DFT (r2SCAN) predicts that LiO in P4$_{2}$/mnm, tetragonal has a unit-cell volume of 76.13 Å³, a number of atoms in the cell of 8 and a volume per atom of 9.516 Å³.

DFT (r2SCAN) predicts that Er$_{5}$P$_{4}$Se in Immm, orthorhombic has a unit-cell volume of 443.2 Å³ and a number of atoms in the cell of 20.

HISS predicts that Na2CoS2 in Ibam (remark: doubtful: it relaxed to a cell whose proportions differ from the given one's by over 8%) has a unit-cell volume of 422.4 Å³, a number of formula units Z of 4 and a volume per atom of 21.12 Å³.

DFT (r2SCAN) gives Mg2Rh3In in Cmmm a unit-cell volume of 184.0 Å³, a number of formula units Z of 2 and a volume per atom of 15.33 Å³.